We ran r2SCAN on CuPbP2O7 (P21/c, No. 14) and found that its S_vib(50 K) is 23 J/(mol K), its S_vib(100 K) is 67 J/(mol K), its S_vib(200 K) is 147 J/(mol K), its S_vib(298 K) is 214 J/(mol K), its S_vib(600 K) is 364 J/(mol K) and its S_vib(1000 K) is 492 J/(mol K).
We ran r2SCAN on HfTi2Ni3PdAs4 (Pm) and found that its C_V at 50 K is 63 J/(mol K), its C_V at 100 K is 160 J/(mol K), its C_V at 200 K is 234 J/(mol K), its C_V at 298 K is 255 J/(mol K), its C_V at 600 K is 270 J/(mol K) and its C_V at 1000 K is 273 J/(mol K).
When Al2BiTe4 (P4/nnc, No. 126) is calculated with r2SCAN+rVV10, the S_vib(50 K) is 56.7 J/(mol K), the S_vib(100 K) is 127.4 J/(mol K), the S_vib(200 K) is 224.7 J/(mol K), the S_vib(298 K) is 288.4 J/(mol K), the S_vib(600 K) is 406.7 J/(mol K) and the S_vib(1000 K) is 494.9 J/(mol K).
We ran r2SCAN+rVV10 on ScLa2CaTe4 (P2/m, No. 10) and found that its energy above the convex hull is 63 meV per atom, its cohesive energy is 4.79 eV per atom, its D(E_F) is 0.59 per eV per atom, its bare Sommerfeld coefficient is 11.20 mJ/(mol K²), its mass per unit volume is 5.88 g/cc and its formation energy per atom including spin-orbit coupling is -1.673 eV per atom.
We ran PET-OMAD-S (machine-learned potential) on NbAsP (C2/m, No. 12) and found that its softest optical mode frequency at q = 0 (negative if unstable) is 139.6 1/cm, its average linear thermal expansion coefficient at 300 K is 6.002 10⁻⁶/K, its Grüneisen coefficient at a temperature of 300 K is 1.038, its isobaric heat capacity C_p at T = 300 K is 68.22 J/(mol K) and its absolute entropy at 298.15 K is 79.95 J/(mol K).
We ran r2SCAN on thiospinel Ti2CuS4 and found that its S_vib(50 K) is 13.3 J/(mol K), its S_vib(100 K) is 51.8 J/(mol K), its S_vib(200 K) is 129.5 J/(mol K), its S_vib(298 K) is 189.0 J/(mol K), its S_vib(600 K) is 303.8 J/(mol K) and its S_vib(1000 K) is 391.3 J/(mol K).
We ran r2SCAN, quasi-harmonic to first order, at constant pressure, with the electrons' part, if any on GaY3O6 (Cmc21, No. 36) and found that its r2SCAN isobaric heat capacity at 300 K is 199 J/(mol K).
When beta-zirconium monosilicide (ZrSi) is calculated with r2SCAN, harmonic, the high-to-low edge ratio of the lowest-lying vibrational band gap at the r2SCAN level (1 if no gap opens) is 1.32, the r2SCAN zero-point vibrational energy is 47.1 meV per atom and the vibrational entropy S_vib at 298 K (r2SCAN) is 47.2 J/(mol K).
When amorphous Ge0.3Te0.26Se0.2S0.24 is calculated with r2SCAN+rVV10 (remark: a learned potential made the glass), the vibrational entropy at 300 K is 4.70 k_B per atom and the ZPVE is 30.4 meV per atom.
We ran r2SCAN on Ga9Ni2Ca (P6/mmm, No. 191) and found that its energy above the convex hull is 93 meV per atom, its cohesive energy is 3.35 eV per atom, its D(E_F) is 0.36 per eV per atom, its bare Sommerfeld coefficient is 10.2 mJ/(mol K²) and its mass per unit volume is 6.35 g/cc.
When CuPt2Zr (Pmmn, No. 59) is calculated with r2SCAN, the energy above the convex hull is 0.0 meV per atom, the cohesive energy is 6.13 eV per atom, the D(E_F) is 0.35 per eV per atom, the bare Sommerfeld coefficient is 3.32 mJ/(mol K²), the mass per unit volume is 14.4 g/cc and the formation energy per atom including spin-orbit coupling is -0.876 eV per atom.
We ran PBEsol+DMFT on Ba2CoAuN (P4/mmm) (at 1.5 GPa) and found that its electronic specific heat coefficient C_el/T is 20.725 mJ/(mol K²).
We ran PBEsol+DMFT on NiCuCo3 (Cm, No. 8) and found that its electronic specific heat coefficient C_el/T is 111.45 mJ/(mol K²).
When NbW2S8 (P-3m1) is calculated with PBEsol+DMFT, the electronic specific heat coefficient C_el/T is 20.44 mJ/(mol K²).
When Tc2Re3Mo3Zr4 (P-6m2, No. 187) is calculated with r2SCAN, harmonic, at constant volume, the C_v (r2SCAN, harmonic, T = 298 K) is 284 J/(mol K).
When amorphous Cu0.64Y0.23Ti0.13 is calculated with r2SCAN (remark: a learned potential made the glass), the total DOS at the Fermi level is 0.69 per eV per atom and the γ_bare is 1.9 ×10⁻⁴ k_B/K per atom.
When Sn5Li2 (P4/mbm, No. 127) is calculated with r2SCAN, the energy above the convex hull is 37 meV per atom, the cohesive energy is 2.93 eV per atom, the D(E_F) is 0.38 per eV per atom, the bare Sommerfeld coefficient is 6.23 mJ/(mol K²), the mass per unit volume is 6.14 g/cc and the formation energy per atom including spin-orbit coupling is -0.150 eV per atom.
When Sc2MnS4 (C2/m, No. 12) is calculated with r2SCAN, the S_vib(50 K) is 11.9 J/(mol K), the S_vib(100 K) is 49.7 J/(mol K), the S_vib(200 K) is 130.2 J/(mol K), the S_vib(298 K) is 190.4 J/(mol K), the S_vib(600 K) is 305.9 J/(mol K) and the S_vib(1000 K) is 393.4 J/(mol K).
We ran r2SCAN on Nb6Ta (I4/mmm, No. 139) and found that its energy above the convex hull is 2 meV per atom, its cohesive energy is 6.65 eV per atom, its D(E_F) is 1.35 per eV per atom, its bare Sommerfeld coefficient is 22.33 mJ/(mol K²), its mass per unit volume is 9.72 g/cc and its formation energy per atom including spin-orbit coupling is -0.001 eV per atom.
When amorphous Ge36Sb18Si15Se31 is calculated with r2SCAN+rVV10 (remark: a learned potential made the glass), the vibrational entropy at 300 K is 4.45 k_B per atom and the ZPVE is 31.7 meV per atom.
We ran r2SCAN on La2Co3Si5 (Ibam) and found that its energy above the convex hull is 40 meV per atom, its cohesive energy is 5.16 eV per atom, its D(E_F) is 0.52 per eV per atom, its bare Sommerfeld coefficient is 12.2 mJ/(mol K²) and its mass per unit volume is 6.12 g/cc.
We ran r2SCAN on Au2Ag3Ba (P6/mmm, No. 191) and found that its energy above the convex hull is 55 meV per atom, its cohesive energy is 3.27 eV per atom, its D(E_F) is 0.49 per eV per atom, its bare Sommerfeld coefficient is 6.96 mJ/(mol K²), its mass per unit volume is 10.52 g/cc and its formation energy per atom including spin-orbit coupling is -0.352 eV per atom.
When RhCo5Mn6 (Immm, No. 71) is calculated with r2SCAN, the energy above the convex hull is 76 meV per atom, the cohesive energy is 4.19 eV per atom, the D(E_F) is 0.77 per eV per atom, the bare Sommerfeld coefficient is 21.7 mJ/(mol K²) and the mass per unit volume is 8.45 g/cc.
When WC-type MoN (P-6m2) is calculated with r2SCAN, the average linear thermal expansion coefficient at 300 K is 7.261 10⁻⁶/K, the Grüneisen coefficient at a temperature of 300 K is 2.383, the isobaric heat capacity C_p at T = 300 K is 41.56 J/(mol K) and the absolute entropy at 298.15 K is 39.24 J/(mol K).